Cd2SiTe4 (space group I-4) by r2SCAN+rVV10 => formation energy -0.33 eV per atom
KSr2GaO4 (space group Cmcm) by r²SCAN => hole mass (along a) 2.2 m_e, hole mass (along b) 14 m_e, hole mass (along c) 41 m_e
ZnS (space group P6₃mc) by r2SCAN shifted to the HSE06 gap => refractive index at long wavelengths 2.28, electronic permittivity 5.21, refractive index at 589 nm 2.37, birefringence at long wavelengths 0.002, birefringence at 589 nm 0.003, Abbe number 20 [experiment: ZnS (ZnS type): electronic permittivity = 5.07; ZnS (phase not stated): refractive index = 2.356 (298 K); ZnS (wurtzite, P63mc): size of the birefringence = 0.02]
Li₂SrCdCl₆ (space group C2/c) by HSE06 => calculated band gap 5.55 eV